First-principles data

compound; functional; remark; result
P4_2/mnm chromium dioxide (100) deposited on C2/m niobium diantimonide (20-1); r²SCAN+rVV10; -; "ideal work of separation 1.78 J/m^2; d_min (film–substrate) 1.85 Å; work function difference (CrO2 minus NbSb2) 1.73 eV"
Pm-3m Cu3Au(110) deposited on P-3m1 Mg3Nb6O11(11-20); r²SCAN+rVV10; this method failed a lab check: work of separation; ideal work of separation 1.71 J/m^2
P6_3/mmc Ta3AlC2(0001) deposited on Pm-3m nickel monoaluminide (111); r²SCAN+rVV10; -; "ideal work of separation 4.56 J/m^2; d_min (film–substrate) 2.41 Å; work function difference (Ta3AlC2 minus NiAl) 0.66 eV"
Fm-3m potassium bromide (100) deposited on Fm-3m lead telluride (100); r²SCAN+rVV10; -; "ideal work of separation 0.396 J/m^2; d_min (film–substrate) 3.44 Å; interfacial dipole shift -0.887 eV"